DFT results

When BeIn$_2$SiN$_4$ in I$\bar{4}$2m, #121 is calculated with PBEsol, the volume of the unit cell is 185.8 Å³, the number of formula units Z is 2 and the volume per atom is 11.61 Å³. When Ca$_2$MnBiO$_6$ in C2/m, #12 is calculated with PBEsol, the unit cell volume is 246.7 Å³ and the number of atoms in the cell is 20.